With r²SCAN, we obtain for intermetallic Cu₂In (Fd-3m) a N(EF) of 0.22 per eV per atom. Calculations on the thallium terbium telluride TlTbTe₂ (R-3m) with r2SCAN and r2SCAN+rVV10 yield a high-frequency relative permittivity of 9.05, an ε_ion of 11.4, a refr. index of 3.01, a Δn of 0.075, a below-bandgap Fresnel reflectance of 0.251 and an electronic contribution to the polarizability of 23.8 Å³ per formula unit.